First-principles data

| formula | space group | method | result |
|---|---|---|---|
| ordered LaIn0.5Al1.5 | Fmmm | r2SCAN | E_hull 22 meV atom⁻¹; crystal binding energy relative to isolated atoms 4.06 eV atom⁻¹; total density of states (TDOS) at EF 0.50 per eV per atom; bare linear specific-heat coefficient γb 3.54 mJ/(mol K²); density 4.92 g cm⁻³ |
| FePt2 | C2/m | r2SCAN | E_hull 43 meV atom⁻¹; crystal binding energy relative to isolated atoms 5.61 eV atom⁻¹; total density of states (TDOS) at EF 0.49 per eV per atom; bare linear specific-heat coefficient γb 3.48 mJ/(mol K²); density 16.97 g cm⁻³; E_form (SOC) -0.246 eV atom⁻¹ |
| TiPd12Al3 | P4/mmm | r2SCAN | E_hull 29 meV atom⁻¹; crystal binding energy relative to isolated atoms 4.67 eV atom⁻¹; total density of states (TDOS) at EF 0.64 per eV per atom; bare linear specific-heat coefficient γb 24.2 mJ/(mol K²); density 10.01 g cm⁻³ |
| La3Mg2Zn7 | R-3m | r2SCAN | E_hull 67 meV atom⁻¹; crystal binding energy relative to isolated atoms 2.41 eV atom⁻¹; total density of states (TDOS) at EF 0.68 per eV per atom; bare linear specific-heat coefficient γb 19.2 mJ/(mol K²); density 6.16 g cm⁻³ |
| La3Mg2Ag4 | C2/m | r2SCAN | E_hull 30 meV atom⁻¹; crystal binding energy relative to isolated atoms 3.21 eV atom⁻¹; total density of states (TDOS) at EF 0.60 per eV per atom; bare linear specific-heat coefficient γb 12.69 mJ/(mol K²); density 6.49 g cm⁻³ |
| ScZrTi2N4 | P2/m | r2SCAN | E_hull 42 meV atom⁻¹; crystal binding energy relative to isolated atoms 6.76 eV atom⁻¹; total density of states (TDOS) at EF 0.37 per eV per atom; bare linear specific-heat coefficient γb 7.04 mJ/(mol K²); density 5.66 g cm⁻³ |
| BaRh2Ga2 | Fddd | r2SCAN | E_hull 0.0 meV atom⁻¹; crystal binding energy relative to isolated atoms 4.47 eV atom⁻¹; total density of states (TDOS) at EF 0.06 per eV per atom; bare linear specific-heat coefficient γb 0.70 mJ/(mol K²); density 7.44 g cm⁻³ |
| Rb2RuCl5 | P4/mmm | r2SCAN+rVV10 | E_hull 56 meV atom⁻¹; crystal binding energy relative to isolated atoms 3.43 eV atom⁻¹; total density of states (TDOS) at EF 0.38 per eV per atom; bare linear specific-heat coefficient γb 7.20 mJ/(mol K²); density 3.23 g cm⁻³ |
| Ni6Ga2B | Fm-3m | r2SCAN | E_hull 21 meV atom⁻¹; crystal binding energy relative to isolated atoms 4.73 eV atom⁻¹; total density of states (TDOS) at EF 0.53 per eV per atom; bare linear specific-heat coefficient γb 11.25 mJ/(mol K²); density 8.64 g cm⁻³ |
| NiRh3Ga2 | P-3m1 | r2SCAN | E_hull 0.0 meV atom⁻¹; crystal binding energy relative to isolated atoms 4.98 eV atom⁻¹; total density of states (TDOS) at EF 0.35 per eV per atom; bare linear specific-heat coefficient γb 5.04 mJ/(mol K²); density 10.67 g cm⁻³ |
| MnGeO | Imm2 | r2SCAN | E_hull 281 meV atom⁻¹; crystal binding energy relative to isolated atoms 4.31 eV atom⁻¹; total density of states (TDOS) at EF 0.23 per eV per atom; bare linear specific-heat coefficient γb 1.59 mJ/(mol K²); density 5.58 g cm⁻³ |
| Rh3ZnB | P63/mmc | r2SCAN | E_hull 115 meV atom⁻¹; crystal binding energy relative to isolated atoms 5.07 eV atom⁻¹; total density of states (TDOS) at EF 0.96 per eV per atom; bare linear specific-heat coefficient γb 11.30 mJ/(mol K²); density 10.02 g cm⁻³ |
| TaVSi | Pnma | r2SCAN | E_hull 0.0 meV atom⁻¹; crystal binding energy relative to isolated atoms 6.45 eV atom⁻¹; total density of states (TDOS) at EF 0.36 per eV per atom; bare linear specific-heat coefficient γb 2.58 mJ/(mol K²); density 9.94 g cm⁻³; E_form (SOC) -0.683 eV atom⁻¹ |
| TaCoB3 | Cmcm | r2SCAN | E_hull 25 meV atom⁻¹; crystal binding energy relative to isolated atoms 6.80 eV atom⁻¹; total density of states (TDOS) at EF 0.24 per eV per atom; bare linear specific-heat coefficient γb 2.80 mJ/(mol K²); density 10.52 g cm⁻³; E_form (SOC) -0.542 eV atom⁻¹ |
| Ti3AsN2 | P6_3/mmc | r2SCAN | E_hull 99 meV atom⁻¹; crystal binding energy relative to isolated atoms 5.97 eV atom⁻¹; total density of states (TDOS) at EF 0.59 per eV per atom; bare linear specific-heat coefficient γb 8.34 mJ/(mol K²); density 5.85 g cm⁻³ |
| Ni8N | Fm-3m | r2SCAN | E_hull 79 meV atom⁻¹; crystal binding energy relative to isolated atoms 4.59 eV atom⁻¹; total density of states (TDOS) at EF 1.18 per eV per atom; bare linear specific-heat coefficient γb 25.11 mJ/(mol K²); density 8.80 g cm⁻³ |
| CaMg2Zn2Sn2 | R-3m | r2SCAN | E_hull 101 meV atom⁻¹; crystal binding energy relative to isolated atoms 2.41 eV atom⁻¹; total density of states (TDOS) at EF 0.18 per eV per atom; bare linear specific-heat coefficient γb 2.94 mJ/(mol K²); density 4.82 g cm⁻³; E_form (SOC) -0.275 eV atom⁻¹ |
| Ca12MgAg6 | Im-3 | r2SCAN | E_hull 47 meV atom⁻¹; crystal binding energy relative to isolated atoms 2.49 eV atom⁻¹; total density of states (TDOS) at EF 0.87 per eV per atom; bare linear specific-heat coefficient γb 38.9 mJ/(mol K²); density 3.17 g cm⁻³ |
| BaSr8 | I4/mmm | r2SCAN | E_hull 12 meV atom⁻¹; crystal binding energy relative to isolated atoms 1.82 eV atom⁻¹; total density of states (TDOS) at EF 0.78 per eV per atom; bare linear specific-heat coefficient γb 16.56 mJ/(mol K²); density 2.65 g cm⁻³ |
| Ca6CuAg3 | P21/m | r2SCAN | E_hull 80 meV atom⁻¹; crystal binding energy relative to isolated atoms 2.65 eV atom⁻¹; total density of states (TDOS) at EF 0.66 per eV per atom; bare linear specific-heat coefficient γb 15.5 mJ/(mol K²); density 3.49 g cm⁻³ |
| Ga4BiSb2Te | I-42m | r2SCAN+rVV10 | E_hull 121 meV atom⁻¹; crystal binding energy relative to isolated atoms 2.93 eV atom⁻¹; total density of states (TDOS) at EF 0.34 per eV per atom; bare linear specific-heat coefficient γb 6.40 mJ/(mol K²); density 5.82 g cm⁻³; E_form (SOC) -0.075 eV atom⁻¹ |
| Y2Ni4Ge3Sb | P-4m2 | r2SCAN | E_hull 76 meV atom⁻¹; crystal binding energy relative to isolated atoms 4.75 eV atom⁻¹; total density of states (TDOS) at EF 0.49 per eV per atom; bare linear specific-heat coefficient γb 11.6 mJ/(mol K²); density 7.51 g cm⁻³; E_form (SOC) -0.644 eV atom⁻¹ |
| Ni3Rh3S8 | R-3m | r2SCAN | E_hull 0.0 meV atom⁻¹; crystal binding energy relative to isolated atoms 4.42 eV atom⁻¹; total density of states (TDOS) at EF 0.50 per eV per atom; bare linear specific-heat coefficient γb 16.4 mJ/(mol K²); density 5.50 g cm⁻³ |
| Mg2TaPd8 | C2/m | r2SCAN | E_hull 79 meV atom⁻¹; crystal binding energy relative to isolated atoms 4.50 eV atom⁻¹; total density of states (TDOS) at EF 0.51 per eV per atom; bare linear specific-heat coefficient γb 13.2 mJ/(mol K²); density 10.64 g cm⁻³; E_form (SOC) -0.485 eV atom⁻¹ |